DFT results

| compound | space group | case | functional | birefringence at a wavelength of 165 nm | Abbe value |
|---|---|---|---|---|---|
| CsLu2F7 | #65 | gap: own, wavelength: 165, thickness: 500 | r2SCAN | 0.007 | 74.4 |